DFT results

G0W0 with the Bethe-Salpeter equation (from r²SCAN) predicts that Li2CaSiO4 in I-42m (remark: estimated for the indirect exciton, with the direct one at 8.27 eV) has a calculated optical bandgap at the G0W0/BSE level of 7.79 eV.

G0W0 with the Bethe-Salpeter equation (from r²SCAN) predicts that tetragonal BaLaHOF₂ in P4/nmm (remark: estimated for the indirect exciton, with the direct one at 4.32 eV) has a calculated optical bandgap at the G0W0/BSE level of 3.78 eV.